Calculated properties

| Compound | Space group | Method | Result |
|---|---|---|---|
| Lu4Ag3F15 | P-6, hexagonal | HSE06 | conventional cell volume 564.1 Å³; number of atoms in the cell 44 |
| AgCOBr | Pmn21, orthorhombic | rVV10 | unit cell volume (Z = 2) 179.2 Å³ |